crystal	symmetry	case	measured	method	result
monoclinic Bi1 Cl4 N2 P1	Cm	-	-	HSE06@PBE	theoretical Eg (direct) 2.208 eV
orthorhombic B2 K3 Lu1 O6	Pnma	-	-	DFT (r2SCAN)	ΔHf -2.68 eV per atom
zincblende SiC	-	-	Poisson's ratio = 0.16 (beta, ceramic, sintered, about 93% dense), Vickers hardness = 2540 kgf/mm², or 24.91 GPa (β, polycrystal, CVD, 1 kg load), longitudinal speed of sound = 11.2 km/s (cubic), Debye temperature = 1200 K (3C, 300 K); SiC (phase not stated): transverse speed of sound = 7.27 km/s (approximate)	DFT (PBEsol)	Voigt-Reuss-Hill Poisson ratio ν_VRH 0.171; empirical-model Hv 28.26 GPa; polycrystalline longitudinal sound velocity 12.10 km/s; transverse elastic wave velocity in the polycrystal 7.622 km/s; ΘD (elastic) 1147 K
orthorhombic B2 Os2 Pr1	Fddd	-	-	PET-OMat, quasi-harmonic to first order (on a structure that the potential relaxed and DFT didn't)	MLIP-predicted CLTE at room temperature, averaged over the three axes 3.1 ppm/°C; mean αL (ML potential, 300–1000 K) 4.0 ppm/°C; Grüneisen γ (300 K, ML potential) 0.76; lattice thermal expansion coefficient (1/a)(da/dT) at room temperature with an ML potential 11.4 ppm/°C; αb (300 K, MLIP) 0.4 ppm/°C; thermal expansion coefficient along the c axis at room temperature from a machine-learned potential -2.4 ppm/°C
wurtzite AlN	P63mc	+1.2% biaxial strain in the (0001) plane	unstrained AlN (wurtzite, P63mc): band gap = 6.2 eV (298 K)	DFT (LDA)	theoretical band gap Eg 3.87 eV
Li3Ca4Al2H9	I4mm	-	-	DFT (r2SCAN)	magnetization M 0.00 μ_B/atom
monoclinic Ga5 Ni4	C2/m	-	-	DFT (r2SCAN)	ρ_calc 8.41 g cm⁻³; crystal binding energy relative to isolated atoms 4.03 eV per atom; density of states at the Fermi level 0.388 per eV per atom
monoclinic Co2 Ni1	C2/c	-	-	DFT (r2SCAN)	largest atomic magnetic moment 1.98 μB; volume magnetization μ0M 1.60 T; absolute spin polarisation at the Fermi level 66 %; energy by which FM order is favored over the best competing order 129 meV per magnetic atom